DFT results

According to r²SCAN with HSE06 band edges, the Si self-interstitial (Si_i) in high-temperature clinoenstatite (MgSiO3) (remark: further charges may be stable) has a zero-phonon line (ZPL) for hole capture at q = 0 of 4.13 eV, a Franck-Condon shift dFC for capture of a hole by a center of charge 0 of 1.42 eV, a mean phonon energy ħω for hole capture at q = 0 of 72 meV, a S (Huang–Rhys, lower bound) for h⁺ capture at q = 0 of 19.6, a classical barrier ΔEb for non-radiative hole capture in the 0 charge state of 1.29 eV and an emission peak energy for radiative hole capture in charge state 0 of 2.71 eV.
According to r2SCAN, ZnBeO2 in No. 122 (temperature: 300) has a lattice thermal conductivity along the c axis at room temperature (BTE, r2SCAN) of 23.44 W m-1 K-1.